Calculated properties

When Mg2ZnO3(100) [C2/m] (19.2 Å thin film) is calculated with HSE06@PBE, the surface electron affinity is 2.38 eV. When PbMnO3 [P1] is calculated with r2SCAN+rVV10 (remark: the magnetic order is undecided), the largest atomic moment is 2.81 μB, the magnetisation is 0.20 T, the size of the spin polarisation at Fermi level is 1 % and the lead of parallel spins over the best other order is -6 meV per magnetic atom. When PbCN2 [C2/m] is calculated with r2SCAN meta-GGA, the mean electron mass is 0.58 m_e. When BiS2(001) [C2/m] (13.2 Å thin film) is calculated with r2SCAN meta-GGA, the surface energy is 0.16 J/m2. When beta-Sn [I41/amd] (at 2 GPa) is calculated with DFT (PBE), the calculated band gap is 0.00 eV. In experiments on Sn (I41/amd) at ambient pressure, the band gap is 0 eV (a metal, no gap). When Tl4(CO3)Cl2 [Pmm2] is calculated with r2SCAN+rVV10, the shear modulus is 6 GPa and the Young's modulus is 17 GPa. When an interstitial hydrogen atom (H_i) in beta-Cd3TeO6 is calculated with r2SCAN, against HSE06's band edges, the interstitial hydrogen's acceptor level above the valence-band top is 2.44 eV. When TiTaNb2 [P4mm] is calculated with LDA (VWN), the calculated band gap is 0.00 eV. When Ba2HfPoO6 [R-3] is calculated with r2SCAN meta-GGA, the net moment is 0.00 μB/atom. We ran r2SCAN meta-GGA on L12 PtCu3 ((111)-plane biaxial strain: +1.5%) and found that its density of states within about 0.2 eV of the Fermi level is 0.406 states/eV per atom, its mean Fermi velocity is 5.884 10⁵ m/s, its Drude plasma energy (mean over directions) is 6.801 eV, its Drude plasma energy (in the basal plane) is 6.591 eV, its Drude plasma energy (along c) is 7.201 eV and its resistivity times mean free path, ρλ (mean over directions) is 9.026 10⁻¹⁶ Ω m². We ran r2SCAN meta-GGA on ordered BaMg1.5Cd0.5 [R-3m] and found that its volume is 32.9 Å³/atom. When hexagonal LaCl3 [P6_3/m] is calculated with PET-OMAD-S (machine-learned potential), the shear modulus (Hill average) is 13.36 GPa, the Young's modulus (Hill average) is 34.05 GPa, the elastic constant C11 is 42.65 GPa, the elastic constant C12 is 8.94 GPa, the elastic constant C13 is 21.57 GPa and the elastic constant C33 is 39.06 GPa. When NaIO3 [Pnma] (temperature: 300) is calculated with Boltzmann equation in PET-MAD, on a structure that the potential relaxed and DFT didn't, the mean lattice thermal conductivity at 300 K by the Boltzmann equation in a learned potential is 1.83 W/(m K), the lattice thermal conductivity in its best direction at 300 K by the Boltzmann equation in a learned potential is 1.98 W/(m K), the lattice thermal conductivity in its worst direction at 300 K by the Boltzmann equation in a learned potential is 1.75 W/(m K), the ratio of the best direction's lattice thermal conductivity to the worst's at 300 K by the Boltzmann equation in a learned potential is 1.13, the mean lattice thermal conductivity with one isotope of each element at 300 K by the Boltzmann equation in a learned potential is 1.84 W/(m K) and the mean width of the phonons, as a share of their frequency, at 300 K by the Boltzmann equation in a learned potential is 3.5 %. When LaCd2Al2 [I4/mmm] is calculated with DFT (PBEsol), the volume is 22.5 Å³/atom. When Sr2MgMoO6 [C2/m] is calculated with DFT (PBE), the density is 5.14 g/cm³, the energy above competing phases is -11 meV/atom and the cohesive energy is 5.62 eV/atom. When LiInP2Se6 [C2] is calculated with HSE06 hybrid DFT, the calculated band gap is 1.97 eV. When PtO2 [P-3m1] is calculated with HSE06 hybrid DFT, the calculated band gap is 3.31 eV. We ran r2SCAN meta-GGA on Cu2MgO4 [I4_1/amd] and found that its volume is 11.2 Å³/atom. We ran HSE06 hybrid DFT on NaMgAlP2 [P3m1] and found that its calculated least direct gap is 2.24 eV, its density is 2.18 g/cm³ and its energy above competing phases is 30 meV/atom. When CsTiBr3 [P6_3/mmc] is calculated with DFT (PBEsol), the density of states within about 0.2 eV of the Fermi level is 0.586 states/eV per atom. When ZrO2 [P42/nmc] is calculated with DD-r2SCANH with spin-orbit coupling, the calculated band gap is 6.39 eV. When it is measured, the band gap is 5.8 eV (tetragonal). We ran DFT (PBE) on CsCl-type MgAg and found that its density of states within about 0.2 eV of the Fermi level is 0.286 states/eV per atom, its mean Fermi velocity is 12.87 10⁵ m/s, its Drude plasma energy (mean over directions) is 8.511 eV and its resistivity times mean free path, ρλ (mean over directions) is 9.127 10⁻¹⁶ Ω m². We ran r2SCAN meta-GGA on RbTaO3 [P4mm] and found that its density is 6.44 g/cm³ and its cohesive energy is 6.27 eV/atom. We ran r2SCAN+rVV10 on MnWCl7 [C2/m] and found that its spin polarisation of a current along its best direction is 0.0 %, its largest altermagnetic splitting is 0.00 eV and its mean altermagnetic splitting is 0.000 eV. We ran r2SCAN meta-GGA on KCu6As3 [Cm] and found that its volume is 18.8 Å³/atom. When a 2D sheet of ordered Zn0.25Cd0.75Se [I-42m] (2-layer stack) is calculated with PBE+D3(BJ), the mean electron mass is 0.23 m_e. When InOF [Fddd] ((010)-plane biaxial strain: +1.5%) is calculated with HSE06@PBE, the calculated smallest direct gap is 2.687 eV. We ran r2SCAN+rVV10, for the best-conducting or the mean polarisation on Zr2AlC MAX phase [P63/mmc] and found that its energy of the lowest plasmon for the best-conducting or the mean polarisation is 16.86 eV. When AgSn [P-3m1] is calculated with DFT-LDA, the lowest optical phonon at the zone centre (negative if imaginary) is 15.75 cm⁻¹. We ran r2SCAN+U on Li3CrF6 [R3] and found that its volume is 9.7 Å³/atom. When Li4Ta2O7 [I4/mmm] is calculated with r2SCAN meta-GGA, the density is 6.18 g/cm³, the energy above competing phases is 62 meV/atom and the cohesive energy is 5.98 eV/atom. When AlU3O6(OH)6 [R-3] is calculated with r2SCAN meta-GGA, the density is 6.11 g/cm³, the energy above competing phases is 33 meV/atom and the cohesive energy is 5.56 eV/atom.